With PET-OMat-S (machine-learned potential), we obtain for half-Heusler YNiSb a unit cell volume of 256.6 Å³, a number of atoms in the cell of 12 and a volume per atom of 21.38 Å³. Calculations on BaSr2Nb3O9 in P4/mmm, no. 123 with PBEsol yield a volume of the conventional unit cell of 197.3 Å³ and a number of formula units Z of 1. With r2SCAN+rVV10, we obtain for Ca(OH)I in P63mc, no. 186 a conventional cell volume (Z = 2) of 155.7 Å³ and a volume per atom of 19.46 Å³. Calculations on ZrCoZn in Cmcm with PBEsol yield a cell volume V (12 atoms) of 178.2 Å³.